DFT results

wurtz-stannite Cu$_{2}$MgSiS$_{4}$
functional: r2SCAN+rVV10
volume of the unit cell (Z = 2): 295.0 Å³
volume per atom: 18.44 Å³

ZnCr$_{2}$Se$_{4}$ (Fd$\bar{3}$m, no. 227)
functional: r2SCAN-L
volume of the unit cell (56 atoms): 1174 Å³

Ag$_{5}$FBr$_{4}$ (I4/mmm, no. 139)
functional: PBE
volume of the unit cell: 500.9 Å³
number of formula units Z: 2

Ge5SSe2Te2 (Cm)
functional: PET-MAD-S 1.6 (machine-learned potential)
volume of the unit cell: 500.3 Å³
number of atoms in the cell: 20

CaCO$_{3}$ (Ama2, no. 40)
functional: SevenNet-l3i5 (machine-learned potential)
volume of the unit cell: 257.7 Å³
number of formula units Z: 4
volume per atom: 12.89 Å³

MgV$_{2}$O$_{3}$ (C2/m, no. 12)
functional: r2SCAN+rVV10
volume of the unit cell (Z = 4): 229.9 Å³

SnPb$_{5}$C$_{4}$Ge$_{2}$ (P1, no. 1)
functional: PET-MAD-S 1.6 (machine-learned potential)
volume of the unit cell: 264.4 Å³
number of formula units Z: 1
volume per atom: 22.03 Å³

Cu$_{2}$Sc$_{2}$Se$_{2}$TeS (P1, no. 1)
functional: PET-OMAD-S (machine-learned potential)
volume of the unit cell: 161.3 Å³
number of formula units Z: 1

Sn$_{2}$CGe (Cm, no. 8)
functional: r2SCAN
volume of the unit cell: 522.0 Å³
number of formula units Z: 6
volume per atom: 21.75 Å³

LaVNO (P4/mmm, no. 123)
functional: HSE06
volume of the unit cell: 59.22 Å³
number of atoms in the cell: 4
volume per atom: 14.81 Å³

BaSeP$_{2}$O$_{8}$ (C2/m, no. 12)
functional: MACE-MPA-0 (machine-learned potential)
volume of the unit cell: 351.0 Å³
number of formula units Z: 2

MgPd$_{3}$Ga (Cmcm, no. 63)
functional: r2SCAN
volume of the unit cell: 296.6 Å³
number of formula units Z: 4